| crystal | symmetry | case | theory | remark | result | measured |
|---|---|---|---|---|---|---|
| zincblende mercury sulfide | - | Pb on the Hg site (Pb_{Hg}), 3.7% Pb doping | M06-2X | - | largest spin moment on one atom 0.054 μB | - |
| Ba3Pd2In | P2_1/c | - | r²SCAN | - | formation energy -0.54 eV per atom | - |
| BaTe4O9 | C2/c | Sb on the Te site (Sb_{Te}), Wyckoff position 8f (0.2, 0.02, 0.45) | HSE | - | transition level above valence band (+1/-1) 1.56 eV; transition level below conduction band (+1/-1) 2.74 eV | - |
| LaBiCu2O2Se2 | P4mm | F on Se's site, site 1b at 0.5 0.5 0.82 | r²SCAN with HSE06 band edges | - | transition level above valence band (+1/0) 1.01 eV; transition level below conduction band (+1/0) 0.00 eV | - |
| LaAlGe2 | Cmcm | - | r²SCAN | - | resistivity times mean free path along worst axis 44.8 ×10⁻¹⁶ Ω m² | - |
| K2NiF4-type Sr2MnO4 | - | - | r²SCAN+U | - | formation energy -2.74 eV per atom | - |
| Cd5S3SeTe | Imm2 | - | r²SCAN | - | volume 27.9 Å³ per atom | - |
| T-yttrium tantalate | I4_1/a | Y antisite on the Ta site (Y_{Ta}), under the most favorable growth conditions for the defect | r²SCAN with HSE06 band edges | further charges may be stable | formation energy with Fermi level at valence band top (charge 0) 3.15 eV; formation energy with Fermi level at valence band top (charge -1) 4.32 eV; formation energy with Fermi level at valence band top (charge -2) 5.54 eV | - |
| Zr6PtSn | Pm-3 | - | r²SCAN | - | states at the Fermi level 1.08 per eV per atom | - |
| La3Cd2 | I4/mmm | - | HSE | - | lowest optical phonon at the zone centre (negative if imaginary) 51.91 cm⁻¹ | - |
| Cu2Ga2SeS3 | C2 | - | r²SCAN | - | elastic constant (C44) 50.5 GPa; elastic constant (C55) 33.2 GPa; elastic constant (C66) 52.1 GPa; elastic constant (C15) -13.2 GPa; elastic constant (C25) 0.4 GPa; elastic constant (C35) 14.6 GPa | - |
| Al6NP4As | P3m1 | - | GGA-PBEsol | - | formation energy -0.52 eV per atom | - |
| Ti2PtGa | P4/mmm | - | r²SCAN | - | width of hyperbolic range 0.00 eV; mean interband ε2 from 800 to 2500 nm 39 | - |
| MgLa2SiO6 | R-3 | - | SevenNet-0 (machine-learned potential) | - | volume 11.4 Å³ per atom | - |
| rocksalt sodium iodide | - | - | vdW-DF2 | - | elastic constant C33 31.7 GPa; elastic constant C44 7.9 GPa; elastic constant C66 7.9 GPa | C44 7.34 GPa (rocksalt) |
| Y2CdGe2 | P4/mbm | Zn on the Cd site (Zn_{Cd}), sublattice concentration 1/6 | r²SCAN | - | substitution energy 0.19 eV | - |
| La2Ga3Al2 | Cmcm | - | r²SCAN | - | unscreened plasma energy of free electrons 3.05 eV; least unscreened plasma energy over polarisations 2.73 eV; lowest plasmon 13.31 eV; plasmonic quality −ε1/ε2 at 633 nm 0.10; sunlight absorbed by an opaque piece 40 %; daylight through a 10 nm film 18 % | - |
| β′-Mg9Si5 | - | electrons in the conduction band | HSE06 with spin–orbit coupling | - | Seebeck coefficient at 900 K (doping 1e+18 per cm³) -42 μV/K; Seebeck coefficient at 900 K (doping 1e+19 per cm³) -94 μV/K; Seebeck coefficient at 900 K (doping 1e+20 per cm³) -207 μV/K; Seebeck coefficient at 900 K (doping 1e+21 per cm³) -85 μV/K | - |
| F-43m GaN(100)/Ia-3 Sc2O3(100) junction | - | - | r²SCAN+rVV10 | - | work of separation 3.41 J/m²; shortest distance across 1.79 Å; interface dipole 0.923 eV | - |
| Ag6Zn12Al | R-3 | - | r²SCAN | - | interband ε2 (0.5 eV) 101; interband ε2 (0.75 eV) 101; interband ε2 (1 eV) 71; interband ε2 (1.25 eV) 61; interband ε2 (1.5 eV) 53; interband ε2 (2 eV) 30 | - |
| La2YCuTe5 | Cmc2_1 | - | r²SCAN+rVV10 | - | electrons per atom (filled shells, Te 5s) 1.7; band centre from the valence band top (filled shells, Te 5s) -11.13 eV; electrons per atom (filled shells, Te 5p) 4.5; band centre from the valence band top (filled shells, Te 5p) -2.77 eV | - |
| MnRuIrSn | F-43m | - | r²SCAN | - | largest spin moment within a sphere 3.91 μB | - |
| Ba2N6BrCl | Pm | - | DFT-LDA | - | hole mass (harmonic mean over directions) 6.183 m_e | - |
| SrMgSi2F12 | P-3 | - | r²SCAN | - | net magnetic moment 0.00 μB per atom | - |